DFT results

When Zn3B7O13Cl in F-43c is calculated with HSE, the calculated direct gap E<sub>g</sub>^dir is 6.85 eV and the calculated E<sub>g</sub> (with SOC) is 6.82 eV.
We ran r²SCAN + spin-orbit coupling on electrons in the conduction band of La<sub>3</sub>CuSiSe<sub>7</sub> in No. 173 and found that its maximum power factor divided by relaxation time at 300 K is 6.1 ×10¹⁰ W/(m K² s), its maximum power factor divided by relaxation time at 600 K is 11 ×10¹⁰ W/(m K² s) and its maximum power factor divided by relaxation time at 900 K is 14 ×10¹⁰ W/(m K² s).
When RbCdYCl<sub>6</sub> in No. 149 is calculated with r²SCAN0, the volume per atom is 32.7 Å^3/atom.
We ran r²SCAN+rVV10 on FeOTe in No. 51 and found that its bulk modulus B<sub>0</sub> is 100 GPa.
We ran r²SCAN+rVV10 on La<sub>4</sub>PtAsS<sub>2</sub> in No. 10 and found that its interband imaginary permittivity ε″ at 3 eV is 4.8 and its interband imaginary permittivity ε″ at 5 eV is 6.6.
We ran PET-OMat-S (machine-learned potential) on IrCo<sub>2</sub>Ni<sub>8</sub> in No. 12 (-2% uniaxial strain along [010]) and found that its volume per atom is 11.1 Å^3/atom.
We ran r²SCAN+rVV10 on a WSi<sub>2</sub>(101) [I4/mmm]/ScNiSb(110) [F-43m] junction and found that its minimum distance across the interface d<sub>min</sub> is 2.24 Å and its dipole-induced potential shift at the interface is 1.36 eV.
When Pr<sub>3</sub>Ag<sub>4</sub>Sn<sub>4</sub> in No. 71 is calculated with r²SCAN, the absorptive part ε<sub>2</sub> of the interband dielectric function averaged from 800 to 2500 nm is 21.